Computed values

## Sm6SbO12 (space group R-3)
r2SCAN with the gap of HSE06, with independent particles results
k (film, λ = 248 nm): 0.00
Re(ñ) of the film at 248 nm: 2.07

## Pd6AgHg5 (space group P2/m)
r2SCAN, with independent particles results
k (film, λ = 248 nm): 1.73
Re(ñ) of the film at 248 nm: 1.72